Mg<sub>3</sub>Rh<sub>2</sub>Sr (space group P6/mmm) | r2SCAN meta-GGA | unit cell volume: 125.7 Å³ | number of formula units Z: 1
Ca3STe2 (space group P-3m1) | GGA-PBEsol | unit cell volume: 168.4 Å³ | number of formula units Z: 1